First-principles data

PBEsol run on Fe3RhSi4 [R3] finished: cell volume (hexagonal axes) = 271.3 Å³, number of formula units Z = 3, volume per atom = 11.30 Å³
r²SCAN run on RuCuC5N6O [I4mm] finished: conventional cell volume (Z = 2) = 591.1 Å³
PBEsol run on BaMn4O7 [P63/m] (remark: not the ground state) finished: unit cell volume = 306.2 Å³, number of formula units Z = 2
SevenNet-l3i5 (machine-learned potential) run on TiVC2 [R-3m] finished: unit cell volume (hexagonal axes) = 114.7 Å³, number of atoms in the cell = 12
rSCAN run on L10 TaIr finished: conventional cell volume = 31.77 Å³, number of atoms in the cell = 2, volume per atom = 15.89 Å³
rigid-ion Morse (force field) run on SrTiO3 [R3m] (remark: doubtful) finished: cell volume V (hexagonal axes, Z = 3) = 181.1 Å³
r²SCAN run on Cs2SnSb2 [Ibam] finished: unit cell volume = 962.0 Å³, number of atoms in the cell = 20
PBE run on Fe7Al2Ga2 [P-6m2] finished: unit cell volume (11 atoms) = 142.6 Å³, volume per atom = 12.97 Å³